TbBiTe3 (R-3m, No. 166) / r2SCAN, of the electrons alone, at long wavelengths / birefringence: 0.910 / refractive index: 3.749
InBr (indium(I) bromide) (Cmcm, No. 63) / r2SCAN, of the electrons alone / birefringence: 0.365 / refractive index: 2.731
LiScS2 (P-3m1, No. 164) / r2SCAN, of the electrons alone, at long wavelengths / birefringence: 0.326 / refractive index: 2.519
CsLuS2 (R-3m, No. 166) / r2SCAN, of the electrons alone, at long wavelengths / birefringence: 0.127 / refractive index: 2.182